First-principles data

Formula, Symmetry, Method, Remark, Result
Ta₂TiSe₄, C2/m, r2SCAN+rVV10, -, unit cell volume 275.4 Å³; number of atoms in the cell 14
Ir₇Cr₃, Amm2, r²SCAN, -, unit cell volume (20 atoms) 273.0 Å³
Sn₂Nb₃, P4/mbm, r²SCAN, -, unit cell volume 198.2 Å³; number of atoms in the cell 10
ZnCdSe₂, P3m1, Stillinger-Weber (force field), -, unit cell volume 100.3 Å³; number of formula units Z 1
Zr₂TiN₃, I4/mmm, GGA-PBEsol, -, unit cell volume 133.0 Å³; number of formula units Z 2; volume per atom 11.09 Å³
Sc₈AsP₃Se₄, R3̄m, HSE, -, "unit cell volume (hexagonal axes, 48 atoms) 943.0 Å³; volume per atom 19.65 Å³"
InBr, Cmcm, r²SCAN, -, unit cell volume 260.3 Å³; number of atoms in the cell 8
Ti3Cu2Ga3, P-62m, MACE-MPA-0 (machine-learned potential), -, unit cell volume (8 atoms) 120.7 Å³; volume per atom 15.09 Å³
La2LuAlS6, R3, r²SCAN, -, "unit cell volume (hexagonal axes, 30 atoms) 695.2 Å³"
Sn₂Ge₂SSe₃, Pm, r2SCAN+rVV10, -, unit cell volume (16 atoms) 397.1 Å³; volume per atom 24.82 Å³
FeTi₂H₂, I4/mmm, HSE, -, unit cell volume (Z = 2) 92.43 Å³
NiIrGe₂, Pmc2₁, r²SCAN, -, unit cell volume (Z = 2) 115.8 Å³
σ-AlTa₂, P4₂/mnm, vdW-DF2, -, unit cell volume (30 atoms) 538.2 Å³
InCu₃Se₆, Cmmm, GGA-PBEsol, -, unit cell volume (20 atoms) 418.2 Å³
Sn₃HfO₈, P2/m, PET-MAD-S 1.6 (machine-learned potential), -, unit cell volume 146.4 Å³; number of formula units Z 1; volume per atom 12.20 Å³
Ba4Zr3TiO12, P4/mmm, r²SCAN, -, unit cell volume (20 atoms) 287.3 Å³
AlW, P6̄m2, EAM (force field), doubtful: it relaxed to a cell whose proportions differ from the given one's by over 8%, unit cell volume (Z = 1) 34.82 Å³; volume per atom 17.41 Å³
TiZr₃O₆, R3, r²SCAN, -, unit cell volume (hexagonal axes) 370.2 Å³; number of formula units Z 3
Ga₃In₂P₃As₂, R3m, MACE-MPA-0 (machine-learned potential), -, unit cell volume (hexagonal axes) 729.1 Å³; number of formula units Z 3; volume per atom 24.30 Å³
Cs₂AtBr₇, I4/mmm, r2SCAN+rVV10, -, unit cell volume (Z = 2) 831.6 Å³
AlLa₃O, Pm3̄m, HSE, -, unit cell volume 127.1 Å³; number of atoms in the cell 5
Zn₃SnSeTe₃, R3m, GGA-PBEsol, -, "unit cell volume (hexagonal axes, Z = 3) 616.6 Å³"
GaInLa₂, P4/mmm, HSE, -, unit cell volume (4 atoms) 115.4 Å³
4H-ZnS, P6₃mc, AM05, -, unit cell volume 155.2 Å³; number of atoms in the cell 8; volume per atom 19.40 Å³